DFT results

CaGd2O4 [Fd-3m] / r²SCAN / asymmetry parameter of the electric field gradient at O 0.90 / absolute value of the nuclear quadrupole coupling constant of oxygen 0.011 MHz / highest O NQR frequency 0.003 MHz
BaMg2PdAl [#123] / r²SCAN / asymmetry parameter of the electric field gradient at Pd 0.00 / absolute value of the nuclear quadrupole coupling constant of palladium 45.3 MHz / highest Pd NQR frequency 13.6 MHz / electric field gradient V_zz at Al -5.32 ×10²¹ V/m² / asymmetry parameter of the electric field gradient at Al 0.00 / absolute value of the nuclear quadrupole coupling constant of aluminum 18.9 MHz
HfIrPdGa [#119] / r²SCAN / asymmetry parameter of the electric field gradient at Hf 0.00 / asymmetry parameter of the electric field gradient at Pd 0.00
MoPd2Au2 [P-3m1] / r²SCAN / asymmetry parameter of the electric field gradient at Mo 0.00 / electric field gradient V_zz at Pd 4.84 ×10²¹ V/m² / asymmetry parameter of the electric field gradient at Pd 0.00
Sr4IrBi [#15] / r²SCAN / asymmetry parameter of the electric field gradient at Bi 0.16
Fe2Pt9Ag [P4/mmm] / r²SCAN / asymmetry parameter of the electric field gradient at Fe 0.00 / electric field gradient V_zz at Ag 1.59 ×10²¹ V/m² / asymmetry parameter of the electric field gradient at Ag 0.00
RbNa3Ca4Cl12 [Im-3] / r2SCAN+rVV10 / asymmetry parameter of the electric field gradient at Ca 0.00 / absolute value of the nuclear quadrupole coupling constant of calcium 0.049 MHz / highest Ca NQR frequency 0.010 MHz / electric field gradient V_zz at Cl 2.88 ×10²¹ V/m² / asymmetry parameter of the electric field gradient at Cl 0.64 / absolute value of the nuclear quadrupole coupling constant of chlorine 5.69 MHz
Mn2Rh5ZnB2 [#127] / r²SCAN / asymmetry parameter of the electric field gradient at B 0.18 / absolute value of the nuclear quadrupole coupling constant of boron 0.421 MHz / highest B NQR frequency 0.211 MHz
WPdPt2 [#123] / r²SCAN / asymmetry parameter of the electric field gradient at W 0.00 / electric field gradient V_zz at Pd 2.39 ×10²¹ V/m² / asymmetry parameter of the electric field gradient at Pd 0.00 / absolute value of the nuclear quadrupole coupling constant of palladium 38.1 MHz / highest Pd NQR frequency 11.4 MHz
Mg3IrPd2Sn3 [P-62m] / r²SCAN / asymmetry parameter of the electric field gradient at Sn 0.93
Cs2K2HgAs2 [#166] / r2SCAN+rVV10 / asymmetry parameter of the electric field gradient at Cs 0.00 / electric field gradient V_zz at K 2.86 ×10²¹ V/m² / asymmetry parameter of the electric field gradient at K 0.00
Li2PdH2 [#139] / r²SCAN / asymmetry parameter of the electric field gradient at H 0.00 / absolute value of the nuclear quadrupole coupling constant of hydrogen 0.067 MHz / highest H NQR frequency 0.051 MHz
CoNi2Pt [#123] / r²SCAN / asymmetry parameter of the electric field gradient at Co 0.00 / electric field gradient V_zz at Ni -1.57 ×10²¹ V/m² / asymmetry parameter of the electric field gradient at Ni 0.70
BaZr3O4F6 [#225] / r²SCAN / asymmetry parameter of the electric field gradient at O 0.00 / absolute value of the nuclear quadrupole coupling constant of oxygen 0.753 MHz / highest O NQR frequency 0.226 MHz / electric field gradient V_zz at F 8.44 ×10²¹ V/m² / asymmetry parameter of the electric field gradient at F 0.05
Bi2MnS4 [#227] / r2SCAN+rVV10 / asymmetry parameter of the electric field gradient at S 0.00 / absolute value of the nuclear quadrupole coupling constant of sulfur 4.91 MHz / highest S NQR frequency 2.46 MHz
RhIrAsO6 [P-31c] / r²SCAN / asymmetry parameter of the electric field gradient at Rh 0.00 / electric field gradient V_zz at As 2.32 ×10²¹ V/m² / asymmetry parameter of the electric field gradient at As 0.00 / absolute value of the nuclear quadrupole coupling constant of arsenic 17.4 MHz / highest As NQR frequency 8.72 MHz
ThIBr [#11] / r2SCAN+rVV10 / asymmetry parameter of the electric field gradient at Br 0.33
ThAu2Ge2 [I4/mmm] / r²SCAN / asymmetry parameter of the electric field gradient at Th 0.00 / electric field gradient V_zz at Ge 5.73 ×10²¹ V/m² / asymmetry parameter of the electric field gradient at Ge 0.00
spinel ZnSc2S4 / r²SCAN / asymmetry parameter of the electric field gradient at S 0.00 / absolute value of the nuclear quadrupole coupling constant of sulfur 9.22 MHz / highest S NQR frequency 4.61 MHz